Computed values

compound, space group, system, theory, result
"L12 ThRh3 (100) on top of fcc Cu (100), coincidence cell 4", -, -, r2SCAN+rVV10, work of separation per unit area 3.76 J/m2; shortest interatomic distance across the interface 2.47 Å; contact potential difference (CPD) 0.347 eV
Rb3Sb2Br9(10-12) slab, "P-3m1, #164", "terminated by a half-occupied layer of Br over Sb, from the bulk band edges", r2SCAN+rVV10, surface IP 5.88 eV